Computed values

- Pd8Ge (space group I4/mmm): DFT-r2SCAN cell volume V 266.6 Å³, number of atoms in the cell 18
- HfSBr (space group Pmmn): rev-vdW-DF2 cell volume V (Z = 2) 140.6 Å³
- silver selenide (Ag2Se) (space group Cmce): DFT-r2SCAN cell volume V (12 atoms) 249.0 Å³, volume per atom 20.75 Å³
- La-V-Al compound LaV2Al20 (space group Fd-3m): BLYP volume of the conventional unit cell 3246 Å³, number of formula units Z 8